First-principles data

Au2 Mg1 Pb4 Pt4 Sn1 Zr4 in I-4, (310) face by r2SCAN+rVV10 → electron work function 4.4 eV
Dy1 Ni4 Si1 in Cmmm, (100) face, spin-paired calculation by DFT (r2SCAN) → electron work function 4.0 eV
Co1 P1 Ta4 in P4/mcc, (110) face, terminated by a half layer of CoP over Ta by DFT (r2SCAN) → electron work function 4.2 eV
P1 Te1 Y2 in P6_3/mmc, (11-20) face, film thickness 6.1 Å by DFT (PBEsol) → electron work function 3.4 eV